Computed values

1. hexagonal Laves phase HfAl$_{2}$: r²SCAN+D4 unit cell volume (Z = 4) 203.6 Å³, volume per atom 16.97 Å³
2. orthorhombic Ag$_{2}$GeO$_{3}$ (P2$_{1}$2$_{1}$2$_{1}$, orthorhombic): HSE unit cell volume (Z = 4) 352.8 Å³
3. tetragonal ScZrP$_{2}$ (P4/mmm, tetragonal): GGA-PBEsol unit cell volume 71.91 Å³, number of formula units Z 1
4. rhombohedral LiBiBr$_{4}$ (R-3m, rhombohedral): PET-MAD-S 1.6+D3(BJ) (machine-learned potential) unit cell volume (hexagonal axes, Z = 3) 499.5 Å³
5. cubic Mg$_{4}$Zn$_{3}$CdIn$_{4}$ (P-43m, cubic): r²SCAN+D4 unit cell volume 265.7 Å³, number of formula units Z 1
6. monoclinic Cs$_{2}$Tl$_{3}$I$_{4}$Br (C2/m, monoclinic): GGA-PBEsol unit cell volume (20 atoms) 910.4 Å³
7. cubic BeB$_{2}$ (F-43m, cubic): r²SCAN unit cell volume 79.92 Å³, number of formula units Z 4
8. LaCu4Ag (Cmmm): r²SCAN unit cell volume (12 atoms) 199.6 Å³, volume per atom 16.63 Å³
9. rhombohedral ZrGeO$_{4}$ (R-3m, rhombohedral): r²SCAN unit cell volume (hexagonal axes, 36 atoms) 922.9 Å³
10. Mg2Ni5CuB (P4/mmm): r²SCAN unit cell volume (Z = 2) 203.9 Å³, volume per atom 11.33 Å³
11. orthorhombic RbHO (Cmc2$_{1}$, orthorhombic): GGA-PBEsol unit cell volume (Z = 4) 181.2 Å³
12. orthorhombic LiCe$_{2}$O$_{3}$H (Immm, orthorhombic): GGA-PBEsol unit cell volume (Z = 2) 157.1 Å³
13. tetragonal AgAlO$_{2}$ (P4/mmm, tetragonal): DFT-LDA unit cell volume 46.41 Å³, number of formula units Z 1, volume per atom 11.60 Å³
14. trigonal NdMg$_{2}$P$_{2}$ (P-3m1, trigonal): r²SCAN unit cell volume (5 atoms) 108.0 Å³
15. orthorhombic CuAlSTe (I2$_{1}$2$_{1}$2$_{1}$, orthorhombic): r²SCAN unit cell volume 361.5 Å³, number of atoms in the cell 16
16. KNaBa2CrRu2TaO12 (Cmme): r²SCAN unit cell volume 983.2 Å³, number of formula units Z 4
17. Na2ZrSnS4 (P2/c): r²SCAN+rVV10 unit cell volume (Z = 2) 348.6 Å³, volume per atom 21.79 Å³
18. CaBiSe2F (P4/nmm): r²SCAN+rVV10 unit cell volume 234.8 Å³, number of formula units Z 2
19. tetragonal ScMn$_{2}$Al$_{5}$ (I4/mmm, tetragonal): GGA-PBEsol unit cell volume (16 atoms) 237.5 Å³
20. trigonal TiNb$_{3}$Ru$_{6}$Al$_{2}$ (P-3m1, trigonal): GGA-PBEsol unit cell volume 173.9 Å³, number of atoms in the cell 12, volume per atom 14.49 Å³
21. tetragonal ordered ScAs$_{0.5}$Sb$_{0.5}$ (P4/mmm, tetragonal): GGA-PBEsol unit cell volume (4 atoms) 89.05 Å³, volume per atom 22.26 Å³
22. rhombohedral ScIn$_{3}$S$_{6}$ (R3, rhombohedral): r²SCAN unit cell volume (hexagonal axes, 30 atoms) 661.5 Å³, volume per atom 22.05 Å³
23. Cd2Sn2AsSb3 (C2): r²SCAN unit cell volume 531.7 Å³, number of atoms in the cell 16
24. NaZn4As3 (P63/mmc): r²SCAN unit cell volume 326.4 Å³, number of formula units Z 2, volume per atom 20.40 Å³